First-principles data

Q: What does PET-OMat-S (machine-learned potential) give for orthorhombic Nb5WPtAl in Pmm2?
A: The unit cell volume (8 atoms) is 138.4 Å³.

Q: What does GGA-PBE give for Fe2Pd3 in I4/mmm?
A: The unit cell volume (10 atoms) is 144.6 Å³.

Q: What does r²SCAN+rVV10 give for orthorhombic CsGa3Te4 in Cmmm?
A: The unit cell volume (32 atoms) is 1095 Å³.

Task: estimate the PET-OMat-S (machine-learned potential) result for orthorhombic MgZn3O4 in Amm2.
Answer: unit cell volume (16 atoms) 206.8 Å³ and volume per atom 12.92 Å³

Q: What does GGA-PBEsol give for tetragonal Y2Mn3CoGe4 in P-4m2?
A: The unit cell volume (Z = 1) is 159.6 Å³ and the volume per atom is 15.96 Å³.

Q: What does GGA-PBE give for beta-tridymite SiO2 in P63/mmc?
A: The unit cell volume is 207.7 Å³, the number of atoms in the cell is 12 and the volume per atom is 17.30 Å³.

Q: What does DFT-LDA give for NaTiS2 in R-3m?
A: The unit cell volume (hexagonal axes, Z = 3) is 202.7 Å³.

Q: What does HSE give for tetragonal Mg2ZrCu4Ge in P4/mmm?
A: The unit cell volume (Z = 1) is 125.5 Å³.